Calculated properties

When the (001) surface of stannite Ag2CdGeSe4 (I-42m) (ending in half a plane of Ag over 2 Se) is calculated with r2SCAN+rVV10, the tensile surface stress averaged over directions is 0.2 N/m. When GaY4Se2S (P2/m) is calculated with r2SCAN, the bulk modulus is 75 GPa. When InTlK2Br6 (R3) is calculated with r2SCAN+rVV10 shifted to the HSE06 gap, the refractive index at long wavelengths is 1.88, the electronic permittivity is 3.53, the refractive index at 589 nm is 1.96, the birefringence at long wavelengths is 0.022, the birefringence at 589 nm is 0.027 and the Abbe number is 13. When AgYSrSe3 (P2_1/m) is calculated with r2SCAN+rVV10 shifted to the HSE06 gap, the computed onset above band gap is 0.63 eV, the onset of direct absorption at 10 per μm is 3.31 eV, the direct absorption at 589 nm is 0.21 per μm and the efficiency of an ideal solar cell 0.5 μm thick by direct absorption is 12.5 %.